Calculated properties

SevenNet-l3i5 (machine-learned potential) predicts that BaTiIrGa (F-43m) has a lowest optical phonon at the zone centre (negative if imaginary) of 87.18 cm⁻¹.